First-principles data

At the vdW-DF3-opt2 level, Ti2AlN (P63/mmc) shows a volume of the conventional unit cell (Z = 2) of 104.1 Å³.
At the r2SCAN meta-GGA level, zirconium digermanide (Cmcm, No. 63) shows a volume of the conventional unit cell (12 atoms) of 219.0 Å³.
At the DFT (PBE) level, AgCoAl3 (R3m) shows a volume of the conventional unit cell (hexagonal axes, 15 atoms) of 229.7 Å³.
According to rVV10, W2SeS2Te (P1, No. 1) (remark: doubtful: it relaxed to a cell whose proportions differ from the given one's by over 8%) has a volume of the conventional unit cell (12 atoms) of 256.7 Å³ and a volume per atom of 21.39 Å³.
At the rev-vdW-DF2 level, ZrSi2Ge (I4/mmm, No. 139) shows a volume of the conventional unit cell (8 atoms) of 134.9 Å³.
At the r2SCAN meta-GGA level, Na4H2O2BrCl (Pm, No. 6) shows a volume of the conventional unit cell (10 atoms) of 158.6 Å³.
At the r2SCAN meta-GGA level, AlB3N4 (P63mc) shows a volume of the conventional unit cell of 111.6 Å³ and a number of atoms in the cell of 16.
According to r2SCAN meta-GGA, thallous phosphate (P63, No. 173) has a volume of the conventional unit cell (Z = 2) of 320.3 Å³.
According to r2SCAN meta-GGA, lanthanum ruthenium tin silicide (La2Ru2SnSi) (P4mm, No. 99) has a volume of the conventional unit cell of 140.1 Å³ and a number of formula units Z of 1.
According to r2SCAN meta-GGA, SrV3O8 (Cm) has a volume of the conventional unit cell (24 atoms) of 293.3 Å³.
At the DFT (PBEsol) level, lithium aluminum tin oxide (LiAlSn2O6) (R3, No. 146) shows a volume of the conventional unit cell (hexagonal axes, Z = 3) of 318.3 Å³.
At the PET-OMAD-S (machine-learned potential) level, the Rh-Pb compound RhPb2 (Fm-3m, No. 225) shows a volume of the conventional unit cell (Z = 4) of 282.0 Å³ and a volume per atom of 23.50 Å³.
According to r2SCAN+rVV10, potassium chromium hafnium selenide (K3Cr2HfSe6) (C2/m, No. 12) has a volume of the conventional unit cell of 587.0 Å³, a number of formula units Z of 2 and a volume per atom of 24.46 Å³.
According to DFT-LDA, α-germanium telluride has a volume of the conventional unit cell (hexagonal axes, 6 atoms) of 156.2 Å³.
According to r2SCAN meta-GGA, Ba2Au3Zn (P6/mmm) has a volume of the conventional unit cell (12 atoms) of 337.8 Å³.
At the HSE06 hybrid DFT level, zinc arsenide (Pn-3m, No. 224) shows a volume of the conventional unit cell of 205.2 Å³ and a number of formula units Z of 2.
According to r2SCAN50, copper zinc hafnium sulfide (Cu2ZnHfS4) (I-42m, No. 121) has a volume of the conventional unit cell of 324.4 Å³ and a number of atoms in the cell of 16.
According to r2SCAN meta-GGA, K4ZnP2 (R-3m) has a volume of the conventional unit cell (hexagonal axes, 21 atoms) of 716.8 Å³.
At the SevenNet-0+D3(BJ) (machine-learned potential) level, silica (P6322, No. 182) shows a volume of the conventional unit cell of 188.1 Å³ and a number of formula units Z of 4.
At the DFT (PBEsol) level, CaCu2AsSb (P3m1) shows a volume of the conventional unit cell (5 atoms) of 103.1 Å³.
According to DFT (PBEsol), TiTa2Mn (P4/mmm) has a volume of the conventional unit cell of 61.56 Å³ and a number of atoms in the cell of 4.
According to r2SCAN+D4, ZnN4H8Cl2 (C2/m, No. 12) has a volume of the conventional unit cell of 277.8 Å³ and a number of atoms in the cell of 30.
According to PW91, the Zr-Be compound ZrBe5 (R32, No. 155) has a volume of the conventional unit cell (hexagonal axes, 18 atoms) of 210.7 Å³.
According to DFT (PBE), Hf2NbN3 (P-3m1) has a volume of the conventional unit cell of 68.27 Å³ and a number of formula units Z of 1.